Computed values

Compound; Space group; System; Method; Remark; Result
NbSeI; F-43m; -; PBEsol+DMFT; -; electronic heat capacity coefficient γ 10.701 mJ/(mol K²)
In5Ti2; -; (100)-oriented slab, thickness ≈ 10 Å; PBEsol+DMFT; -; electronic heat capacity coefficient γ 21.616 mJ/(mol K²)
a-Si40N40O20; -; -; r2SCAN+rVV10; a learned potential made the glass; "vibrational entropy at 300 K 1.30 k_B per atom; zero-point energy 110 meV/atom"
Zn3Rh2Ba2; C2/m; -; r2SCAN; -; "energy above hull 30 meV/atom; cohesive energy 3.14 eV/atom; states at Fermi level 0.51 per eV per atom; unenhanced Sommerfeld coefficient 8.33 mJ/(mol K²); density 7.08 g/cm³"